{"compound": "Sc₂WRu₃", "space_group": "P-3m1, trigonal", "method": "r2SCAN", "energy above the convex hull [meV per atom]": 6, "cohesive energy [eV/atom]": 6.30, "electronic DOS g(EF) [per eV per atom]": 0.22, "bare electronic specific heat coefficient γ [mJ/(mol K²)]": 3.06, "calculated density [g/cm3]": 10.21, "ΔEf with SOC [eV/atom]": -0.477}
{"compound": "MnTiTe4", "space_group": "C2/m", "method": "r²SCAN+rVV10", "energy above the convex hull [meV per atom]": 26, "cohesive energy [eV/atom]": 3.66, "electronic DOS g(EF) [per eV per atom]": 0.40, "bare electronic specific heat coefficient γ [mJ/(mol K²)]": 5.64, "calculated density [g/cm3]": 6.28, "ΔEf with SOC [eV/atom]": -0.596}
{"compound": "Ti2VSb", "space_group": "Ama2", "method": "r2SCAN", "energy above the convex hull [meV per atom]": 47, "cohesive energy [eV/atom]": 4.51, "electronic DOS g(EF) [per eV per atom]": 1.02, "bare electronic specific heat coefficient γ [mJ/(mol K²)]": 9.64, "calculated density [g/cm3]": 6.58, "ΔEf with SOC [eV/atom]": -0.365}
{"compound": "FeNi₁₂Cu₃", "space_group": "P4/mmm, tetragonal", "method": "r2SCAN", "energy above the convex hull [meV per atom]": 40, "cohesive energy [eV/atom]": 4.50, "electronic DOS g(EF) [per eV per atom]": 0.79, "bare electronic specific heat coefficient γ [mJ/(mol K²)]": 29.6, "calculated density [g/cm3]": 9.19}
{"compound": "La₂Ru₃Al", "space_group": "P6₃/mmc, hexagonal", "method": "r2SCAN", "energy above the convex hull [meV per atom]": 93, "cohesive energy [eV/atom]": 5.36, "electronic DOS g(EF) [per eV per atom]": 0.73, "bare electronic specific heat coefficient γ [mJ/(mol K²)]": 10.26, "calculated density [g/cm3]": 8.73}
{"compound": "Sr₂LaPtO₆", "space_group": "P2₁/c, monoclinic", "method": "r2SCAN", "energy above the convex hull [meV per atom]": 41, "cohesive energy [eV/atom]": 5.42, "electronic DOS g(EF) [per eV per atom]": 0.36, "bare electronic specific heat coefficient γ [mJ/(mol K²)]": 8.5, "calculated density [g/cm3]": 6.79, "ΔEf with SOC [eV/atom]": -2.415}
{"compound": "Sr₂MgAg₃", "space_group": "Cm, monoclinic", "method": "r2SCAN", "energy above the convex hull [meV per atom]": 34, "cohesive energy [eV/atom]": 2.55, "electronic DOS g(EF) [per eV per atom]": 0.49, "bare electronic specific heat coefficient γ [mJ/(mol K²)]": 6.96, "calculated density [g/cm3]": 5.43}
{"compound": "Mn₃CoAl₄", "space_group": "P4/mmm, tetragonal", "method": "r2SCAN", "energy above the convex hull [meV per atom]": 10, "cohesive energy [eV/atom]": 3.97, "electronic DOS g(EF) [per eV per atom]": 0.36, "bare electronic specific heat coefficient γ [mJ/(mol K²)]": 6.88, "calculated density [g/cm3]": 5.21}